{"compound": "BaRu2AsP", "space_group": "I4mm", "method": "DFT (r2SCAN)", "remark": "metallic, and in good metals electrons carry most of the heat", "Wiedemann–Franz estimate of κe at T = 300 K [W/mK]": 27, "K/G": 1.95, "longitudinal sound velocity vL [km s⁻¹]": 4.64, "transverse sound velocity [km s⁻¹]": 2.56, "mean acoustic wave velocity [km s⁻¹]": 2.85, "Debye characteristic temperature [K]": 309, "κ_min [W/mK]": 0.72}